{"formula": "Ba3Mo2O8", "sg": "C2", "xc": "r2SCAN+U shifted to the HSE06 gap", "calculated blueshift of the absorption onset from the bandgap [eV]": 0.13, "direct absorption edge (α = 10 μm⁻¹) [eV]": 5.20, "α_direct at λ = 589 nm [per μm]": 0.00, "theoretical maximum power conversion efficiency of a 0.5 μm thick solar cell from direct absorption [%]": 10.9}
{"formula": "Gd6RhCl10", "sg": "P-1", "xc": "r2SCAN+rVV10 shifted to the HSE06 gap", "calculated blueshift of the absorption onset from the bandgap [eV]": 0.12, "direct absorption edge (α = 10 μm⁻¹) [eV]": 1.39, "α_direct at λ = 589 nm [per μm]": 19, "theoretical maximum power conversion efficiency of a 0.5 μm thick solar cell from direct absorption [%]": 14.8}
{"formula": "KAgCeCl6", "sg": "P-31c", "xc": "r2SCAN+rVV10 shifted to the HSE06 gap", "calculated blueshift of the absorption onset from the bandgap [eV]": 0.11, "direct absorption edge (α = 10 μm⁻¹) [eV]": 2.24, "α_direct at λ = 589 nm [per μm]": 0.56, "theoretical maximum power conversion efficiency of a 0.5 μm thick solar cell from direct absorption [%]": 12.7}
{"formula": "Rb3MnGe2Br9", "sg": "P-3m1", "xc": "r2SCAN+U+rVV10 shifted to the HSE06 gap", "calculated blueshift of the absorption onset from the bandgap [eV]": 0.16, "direct absorption edge (α = 10 μm⁻¹) [eV]": 2.97, "α_direct at λ = 589 nm [per μm]": 0.00, "theoretical maximum power conversion efficiency of a 0.5 μm thick solar cell from direct absorption [%]": 10.4}